First-principles data

## Ta7Mo (#139)
r2SCAN results
volume of the unit cell (16 atoms): 283.8 Å³

## BaNiZnF6 (#149)
r2SCAN results
cell volume V: 137.6 Å³
number of atoms in the cell: 9

## AlBPSb (#156)
r2SCAN results
volume of the unit cell: 78.11 Å³
number of atoms in the cell: 4

## RbO4I (#216)
PBE results
unit-cell volume (24 atoms): 614.6 Å³

## Pu4BiP3 (#221)
PET-OMat-S (machine-learned potential) results
unit-cell volume: 203.8 Å³
number of formula units Z: 1
volume per atom: 25.47 Å³

## WMoRu6 (#187)
r2SCAN results
conventional cell volume: 112.1 Å³
number of formula units Z: 1

## Th2O2Te (#139)
r2SCAN+rVV10 results
cell volume V: 205.5 Å³
number of formula units Z: 2
volume per atom: 20.55 Å³

## Ca2GdO3 (#164)
HSE06 results
volume of the conventional unit cell: 83.94 Å³
number of formula units Z: 1
volume per atom: 13.99 Å³